formula  space group  theory  remark  ratio of bulk modulus to shear modulus  longitudinal wave velocity [km/s]  sound velocity v_T (shear mode) [km/s]  Debye velocity [km/s]  Debye temperature [K]  minimum lattice thermal conductivity [W/mK]
V5O12  C2, monoclinic  r2SCAN+U  -  1.87  5.14  2.87  3.20  396  1.0
LaCoGa2  Cmcm, orthorhombic  r²SCAN  metallic, and in good metals electrons carry most of the heat  2.82  3.97  1.95  2.19  245  0.62
beryllium diphosphide  P4_12_12, tetragonal  r²SCAN  -  1.33  8.56  5.25  5.79  679  1.6
Nb5VPt2  P-4m2, tetragonal  r²SCAN  metallic, and in good metals electrons carry most of the heat  2.21  5.49  2.92  3.26  379  0.96
KHTeOF4  P21  r²SCAN  -  2.31  3.04  1.59  1.78  213  0.56
Gd6Co2Al  Immm, orthorhombic  r²SCAN  metallic, and in good metals electrons carry most of the heat  1.97  3.21  1.77  1.97  198  0.43
ScZr2InN  P4/mmm, tetragonal  r²SCAN  metallic, and in good metals electrons carry most of the heat  3.43  5.37  2.46  2.77  315  0.83
La3ONS2  C2/m, monoclinic  r²SCAN  -  1.88  4.73  2.64  2.94  307  0.69
CaInGaF6  P312, trigonal  r²SCAN  -  3.77  3.53  1.56  1.76  203  0.55
NaLiSe  Pnma  r²SCAN  -  1.43  4.57  2.75  3.04  337  0.77
Y2Pt9Bi  P4/mmm, tetragonal  r²SCAN  metallic, and in good metals electrons carry most of the heat  3.15  3.93  1.86  2.09  240  0.64
C19H20INO3  P1, triclinic  r2SCAN+rVV10  -  2.44  3.48  1.79  2.01  280  0.86
Cu2ScInO4  P-3m1, trigonal  r²SCAN  -  3.29  6.08  2.83  3.18  401  1.2
ScCo2GeC  Cmcm, orthorhombic  r²SCAN  metallic, and in good metals electrons carry most of the heat  2.39  6.53  3.38  3.79  486  1.4
BaPt6Ga4  P-6m2, hexagonal  r²SCAN  metallic, and in good metals electrons carry most of the heat  3.47  3.94  1.80  2.03  234  0.63
SrCa3O4  Pm-3m, cubic  r²SCAN  -  1.48  7.38  4.40  4.87  592  1.5
MgScVS4  Imma  r²SCAN  -  2.76  6.37  3.15  3.54  385  0.94
CaMg2Ga  Cmcm  r²SCAN  metallic, and in good metals electrons carry most of the heat  1.40  5.36  3.24  3.58  369  0.79
VPd6Al  P4/mmm, tetragonal  r²SCAN  metallic, and in good metals electrons carry most of the heat  2.67  5.20  2.60  2.92  356  0.97
C24H16Cl2Cu2N2O2  P-1, triclinic  r2SCAN+rVV10  -  3.06  3.77  1.80  2.02  280  0.89
YFeGe2  P2_1/m, monoclinic  r²SCAN  metallic, and in good metals electrons carry most of the heat  2.33  4.72  2.47  2.76  312  0.77
Pd2Pt2Cu5  P-1, triclinic  r²SCAN  metallic, and in good metals electrons carry most of the heat  3.50  4.51  2.05  2.31  291  0.86
Cu2MoO4(SeO3)  P2_1/c, monoclinic  r2SCAN+rVV10  -  2.32  4.58  2.39  2.68  337  0.93
Ca3Pt4Ga2  C2/m, monoclinic  r²SCAN  metallic, and in good metals electrons carry most of the heat  2.71  3.79  1.89  2.12  228  0.55